Computed values

HfSnS₃ (space group No. 62), In_{Sn} defect / DD-RSH-CAM / donor level (0/+) above Ev: 0.70 eV / donor ionization energy (0/+): 1.12 eV / acceptor ionization energy (-/0): 0.86 eV / acceptor level (-/0) below Ec: 0.96 eV
Ca2ZrTiSi2O10 (space group P-1), Li on Ca's site / HSE06 (remark: further charges may be stable) / double donor level (+/2+) above Ev: 0.79 eV / double donor level (+/2+) below Ec: 4.22 eV / donor level (0/+) above Ev: 1.12 eV / donor ionization energy (0/+): 3.90 eV / acceptor ionization energy (-/0): 1.15 eV / acceptor level (-/0) below Ec: 3.87 eV
chalcopyrite GaAs₀.₅P₀.₅, Cr_{Ga} defect / r²SCAN with HSE06 band edges / donor level (0/+) above Ev: 0.40 eV / donor ionization energy (0/+): 1.65 eV / acceptor ionization energy (-/0): 1.01 eV / acceptor level (-/0) below Ec: 1.04 eV / double acceptor level (2-/-) above Ev: 1.74 eV / double acceptor level (2-/-) below Ec: 0.31 eV
baddeleyite-type hafnium(IV) oxide, S_{O} defect / PBE0 (remark: S_O(+8) may not be converged; the host may rearrange around S_O(+6); S_O(+6) may not be converged) / transition level (6+/8+) above Ev: 0.80 eV
Al2SiTe (space group I-42d), Te on Al's site / DD-RSH-CAM / donor level (0/+) above Ev: 0.37 eV / donor ionization energy (0/+): 1.28 eV / acceptor ionization energy (-/0): 0.90 eV / acceptor level (-/0) below Ec: 0.75 eV
perovskite yttrium orthoscandate, N_{O} defect, on the 8d position, fractional coordinates 0.19, 0.57, 0.69 / r²SCAN with HSE06 band edges (remark: further charges may be stable) / triple donor level (2+/3+) above Ev: 0.95 eV / triple donor level (2+/3+) below Ec: 5.38 eV / double donor level (+/2+) above Ev: 1.64 eV / double donor level (+/2+) below Ec: 4.69 eV / donor level (0/+) above Ev: 1.76 eV / donor ionization energy (0/+): 4.57 eV
BaAgTeF (space group No. 129), V_{F} defect / r²SCAN+rVV10 with HSE06 band edges / donor level (0/+) above Ev: 1.49 eV / donor ionization energy (0/+): 1.03 eV
lanthanum pyrosilicate (La₂Si₂O₇) (space group No. 12), V_{O} defect, on the 2c site with fractional coordinates (0, 0, 0.5) / r²SCAN with HSE06 band edges (remark: further charges may be stable) / transition level (0/2+) above Ev: 4.30 eV / transition level (0/2+) below Ec: 1.92 eV
BeCN₂ (space group No. 122), S_{N} defect / HSE06 / transition level (-/+) above Ev: 2.86 eV / transition level (-/+) below Ec: 2.94 eV / double acceptor level (2-/-) above Ev: 5.11 eV / double acceptor level (2-/-) below Ec: 0.70 eV / triple acceptor level (3-/2-) above Ev: 5.12 eV / triple acceptor level (3-/2-) below Ec: 0.68 eV
carbon (C) (space group No. 227), (Al_{C} + Mg_{C}) complex / HSE06 / donor level (0/+) above Ev: 0.83 eV / donor ionization energy (0/+): 4.48 eV / acceptor ionization energy (-/0): 1.48 eV / acceptor level (-/0) below Ec: 3.83 eV
MgZnSe2 (space group Cm), Mg vacancy, site 2a at 0 0 0 / HSE06 (remark: further charges may be stable) / transition level (0/2+) above Ev: 0.79 eV / transition level (0/2+) below Ec: 2.21 eV / acceptor ionization energy (-/0): 0.89 eV / acceptor level (-/0) below Ec: 2.10 eV / double acceptor level (2-/-) above Ev: 1.20 eV / double acceptor level (2-/-) below Ec: 1.80 eV
AgScS₂ (space group No. 164), V_{Sc} defect / r²SCAN with HSE06 band edges / transition level (3-/+) above Ev: 0.27 eV / transition level (3-/+) below Ec: 1.67 eV
Mg₂Zn₃SeS₄ (space group No. 119), Se_{S} defect, 4f site at (0, 0.5, 0.05) / r²SCAN with HSE06 band edges / donor level (0/+) above Ev: 0.01 eV / donor ionization energy (0/+): 3.52 eV
ordered Hf₀.₅Zr₀.₅O₂ (space group No. 7), (Si_{Hf} + W_{Hf}) complex, ordered arrangement of the alloy atoms / r2SCAN (remark: some electrons of Si_Hf–W_Hf(-3) may be the host's own) / transition level (3-/-) above Ev: 4.17 eV
ordered Mg₀.₂Cd₀.₈Se (space group No. 82), Al_{Mg} defect / r²SCAN+rVV10 with HSE06 band edges / donor level (0/+) above Ev: 1.92 eV / donor ionization energy (0/+): 0.02 eV
α-SnSe (space group Pnma), As on Se's site / r²SCAN+rVV10 with HSE06 band edges / acceptor ionization energy (-/0): 0.14 eV / acceptor level (-/0) below Ec: 0.91 eV
Ba3HfF10 (space group Cmcm), S on F's site, site 8g at 0.16 0.6 0.25 / r²SCAN with HSE06 band edges (remark: further charges may be stable) / acceptor ionization energy (-/0): 4.43 eV / acceptor level (-/0) below Ec: 4.52 eV
ilmenite-type CuVO₃ (space group No. 148), C_{O} defect / HSE06 / double donor level (+/2+) above Ev: 0.27 eV / double donor level (+/2+) below Ec: 1.19 eV / transition level (-/+) above Ev: 0.64 eV / transition level (-/+) below Ec: 0.81 eV / double acceptor level (2-/-) above Ev: 0.90 eV / double acceptor level (2-/-) below Ec: 0.55 eV
double perovskite calcium magnesium tungstate, Hᵢ defect / HSE06 (remark: further charges may be stable) / donor level (0/+) above Ev: 4.22 eV / donor ionization energy (0/+): 0.63 eV / acceptor ionization energy (-/0): 4.84 eV / acceptor level (-/0) below Ec: 0.01 eV
SrCuScS3 (space group Cmcm), Cu vacancy / HSE06 / acceptor ionization energy (-/0): 0.03 eV / acceptor level (-/0) below Ec: 1.86 eV
CaFe2O4-type strontium indium oxide, Hᵢ defect / HSE06 / donor level (0/+) above Ev: 3.46 eV / donor ionization energy (0/+): 0.02 eV
Cs₂UO₂(P₂O₇) (space group No. 59), vanadium replacing uranium / r²SCAN with HSE06 band edges / donor level (0/+) above Ev: 1.39 eV / donor ionization energy (0/+): 2.96 eV / acceptor ionization energy (-/0): 1.46 eV / acceptor level (-/0) below Ec: 2.89 eV
BaZn₃V₂O₈(OH)₂ (space group No. 166), v_{V} defect / r²SCAN with HSE06 band edges (remark: By its imaginary polar vibration the perfect crystal would distort at 0 K, and these numbers are for the undistorted form) / double donor level (+/2+) above Ev: 1.85 eV / double donor level (+/2+) below Ec: 2.81 eV
wurtzite-stannite CZGeS (space group No. 31), V_{Cu} defect / DD-RSH-CAM / acceptor ionization energy (-/0): 0.09 eV / acceptor level (-/0) below Ec: 2.23 eV
ordered GaSb₀.₅P₀.₅ (space group No. 122), V_{Ga} defect / HSE06 / transition level (-/+) above Ev: 0.51 eV / transition level (-/+) below Ec: 1.09 eV
La₃AgSiS₇ (space group No. 173), Ce_{La} defect / r²SCAN with HSE06 band edges / donor level (0/+) above Ev: 0.80 eV / donor ionization energy (0/+): 2.00 eV
α-quartz silicon(IV) oxide, (As_{Si} + V_{O}) complex / HSE06 (remark: the host may rearrange around As_Si–v_O(+1)) / donor level (0/+) above Ev: 4.96 eV / donor ionization energy (0/+): 2.82 eV
Sr3Ga4O9 (space group P-1), O vacancy, site 2i at 0.3 0.64 0.91 / DD-RSH-CAM (remark: further charges may be stable) / transition level (0/2+) above Ev: 4.13 eV / transition level (0/2+) below Ec: 2.62 eV
beta-trisilicon tetranitride (space group No. 176), (Ge_{Si} + Hf_{Si}) complex / PBE0 / transition level (2-/0) above Ev: 4.77 eV
a-O₀.₅₇₁₄In₀.₁₄₂₉Ga₀.₁₄₂₉Zn₀.₁₄₂₉, Znᵢ defect, mean value for the sites sampled / HSE06 (remark: this method failed its lab check; a learned potential made the glass; only 1 of 6 sites gave a value) / transition level (0/2+) above Ev: 3.00 eV / transition level (0/2+) below Ec: -0.21 eV
m-zirconium(IV) oxide, Al_{Zr} defect / DD-RSH-CAM / transition level (-/+) above Ev: 2.03 eV / transition level (-/+) below Ec: 4.24 eV
a-O₀.₆₂₅Al₀.₂₅Hf₀.₁₂₅, Sn_{Hf} defect, mean value for the sites sampled / r2SCAN (remark: the same calculation in HSE06 failed its lab check; a learned potential made the glass) / donor level (0/+) above Ev: 0.21 eV / acceptor ionization energy (-/0): 3.46 eV / double acceptor level (2-/-) above Ev: 2.80 eV / transition level (2-/0) above Ev: 3.13 eV